DFT results

tetragonal Ag2CdO4 (I4_1/amd) (temp. 600 K) was studied in r²SCAN, where its median heat-carrier speed in the most thermally conductive direction equals 3.4 km s⁻¹ and its median τ of heat-carrying phonons along the κ_max direction equals 2.5 ps.